Computed values

compound & symmetry & system & functional & remark & heat of formation [eV atom⁻¹] \\
\hline
Al$_{2}$Mg$_{3}$ & P4$_{1}$32 & - & r²SCAN & - & -0.02 \\
ordered NbPtIn$_{0.75}$Ga$_{0.25}$ & Pmm2 & - & r²SCAN+rVV10 & - & -0.46 \\
FeMo$_{8}$ & I4/mmm & - & r²SCAN & - & 0.07 \\
Sc6Co2In & Immm & - & r²SCAN & - & -0.28 \\
Nb$_{2}$HfC$_{2}$ & Immm & - & r²SCAN+SOC & - & -0.79 \\
Ru$_{0.75}$Mn$_{0.25}$Si & P2$_{1}$3 & randomly substituted solid solution & r²SCAN & - & -0.58 \\
Hf$_{3}$Mg & I4/mmm & - & r²SCAN & - & 0.10 \\
SiNH & P2$_{1}$/c & no spin & r²SCAN+rVV10 & - & -0.70 \\
In$_{2}$AgNaS$_{4}$ & I$\bar{4}$ & - & r²SCAN+rVV10 & - & -0.79 \\
Ti3Zn2Ga & Cmmm & - & PBEsol & - & -0.34 \\
MnGdRbO$_{3}$ & Cmcm & - & r²SCAN+U & - & -2.51 \\
Hf2Pd9Bi & P4/mmm & - & r²SCAN & - & -0.66 \\
MgIn2ZnSn2 & Ibam & - & SOGGA11 & doubtful: it includes the strain energy of another functional's geometry & -0.10 \\
Ba4CuGa3 & Pmm2 & - & r²SCAN & - & -0.34 \\
ordered ScTa$_{0.5}$Nb$_{0.5}$O$_{4}$ & I$\bar{4}$ & - & LDA & doubtful: it includes the strain energy of another functional's geometry & -3.50 \\
Ti4GaAl & C2/m & - & r²SCAN & - & -0.35 \\
AlScF$_{6}$ & P312 & - & r²SCAN & - & -4.04 \\
Hf2Ni & I4/mcm & - & r²SCAN & - & -0.32 \\
Ba$_{2}$InKBr$_{6}$ & R3 & - & HSE06 & - & -2.00 \\
LiCsGeSe$_{3}$ & C2/m & - & r²SCAN+rVV10 & - & -0.87 \\
YbPdIn4 & Cmcm & - & r²SCAN & - & -0.54 \\
KMn$_{2}$O$_{9}$HP$_{2}$ & P2$_{1}$/m & - & r²SCAN+U & - & -2.28 \\
Cu$_{6}$MoTi & P4/mmm & - & BLYP & doubtful: it includes the strain energy of another functional's geometry & 0.19 \\
In$_{2}$Ni$_{2}$Sc & P$\bar{3}$m1 & - & r²SCAN & - & -0.41 \\